First-principles data

We ran r²SCAN on BiSc$_{3}$ (space group I4/mmm, No. 139) and found that its plasma frequency ω$_{p}$ is 2.82 eV, its root-mean-square Fermi velocity is 3.66 ×10⁵ m/s, its ρ·λ is 24.6 ×10⁻¹⁶ Ω m², its plasma frequency along the direction where it is lowest is 2.07 eV, its largest intraband plasma frequency is 3.12 eV and its product of bulk resistivity and mean free path (ρ$_{0λ}$) along the optimal axis is 20.3 ×10⁻¹⁶ Ω m². We ran r²SCAN on Ir$_{4}$Rh$_{5}$Co (space group P4/mmm, No. 123) and found that its plasma frequency ω$_{p}$ is 6.60 eV, its root-mean-square Fermi velocity is 4.59 ×10⁵ m/s, its ρ·λ is 5.64 ×10⁻¹⁶ Ω m², its plasma frequency along the direction where it is lowest is 3.96 eV, its largest intraband plasma frequency is 7.59 eV and its product of bulk resistivity and mean free path (ρ$_{0λ}$) along the optimal axis is 4.33 ×10⁻¹⁶ Ω m². When TlMnTeO6 (space group P312) is calculated with r²SCAN, the plasma frequency ω$_{p}$ is 1.76 eV, the root-mean-square Fermi velocity is 2.58 ×10⁵ m/s, the ρ·λ is 47.3 ×10⁻¹⁶ Ω m², the plasma frequency along the direction where it is lowest is 1.54 eV, the largest intraband plasma frequency is 2.13 eV and the product of bulk resistivity and mean free path (ρ$_{0λ}$) along the optimal axis is 33.2 ×10⁻¹⁶ Ω m². We ran r²SCAN on PdIrLi$_{2}$N (space group P4/mmm, No. 123) and found that its plasma frequency ω$_{p}$ is 6.34 eV, its root-mean-square Fermi velocity is 8.46 ×10⁵ m/s, its ρ·λ is 10.6 ×10⁻¹⁶ Ω m², its plasma frequency along the direction where it is lowest is 5.16 eV, its largest intraband plasma frequency is 8.21 eV and its product of bulk resistivity and mean free path (ρ$_{0λ}$) along the optimal axis is 6.64 ×10⁻¹⁶ Ω m². We ran r2SCAN+rVV10 on MgSr$_{2}$BaO (space group P4/mmm, No. 123) and found that its plasma frequency ω$_{p}$ is 2.75 eV, its root-mean-square Fermi velocity is 3.93 ×10⁵ m/s, its ρ·λ is 27.1 ×10⁻¹⁶ Ω m², its plasma frequency along the direction where it is lowest is 2.68 eV, its largest intraband plasma frequency is 2.79 eV and its product of bulk resistivity and mean free path (ρ$_{0λ}$) along the optimal axis is 26.0 ×10⁻¹⁶ Ω m². When Sn$_{3}$Pt$_{2}$PdY$_{3}$ (space group P-62m, No. 189) is calculated with r²SCAN, the plasma frequency ω$_{p}$ is 3.14 eV, the root-mean-square Fermi velocity is 5.13 ×10⁵ m/s, the ρ·λ is 26.3 ×10⁻¹⁶ Ω m², the plasma frequency along the direction where it is lowest is 2.61 eV, the largest intraband plasma frequency is 3.99 eV and the product of bulk resistivity and mean free path (ρ$_{0λ}$) along the optimal axis is 15.9 ×10⁻¹⁶ Ω m². When Mg3Ag2Ga4Al2 (space group P-3m1) is calculated with r²SCAN, the plasma frequency ω$_{p}$ is 5.13 eV, the root-mean-square Fermi velocity is 9.38 ×10⁵ m/s, the ρ·λ is 18.6 ×10⁻¹⁶ Ω m², the plasma frequency along the direction where it is lowest is 3.58 eV, the largest intraband plasma frequency is 5.75 eV and the product of bulk resistivity and mean free path (ρ$_{0λ}$) along the optimal axis is 15.2 ×10⁻¹⁶ Ω m². We ran r²SCAN on Zn$_{5}$Sr$_{2}$Si (space group Cmcm, No. 63) and found that its plasma frequency ω$_{p}$ is 3.18 eV, its root-mean-square Fermi velocity is 3.70 ×10⁵ m/s, its ρ·λ is 20.1 ×10⁻¹⁶ Ω m², its plasma frequency along the direction where it is lowest is 2.76 eV, its largest intraband plasma frequency is 3.69 eV and its product of bulk resistivity and mean free path (ρ$_{0λ}$) along the optimal axis is 15.9 ×10⁻¹⁶ Ω m².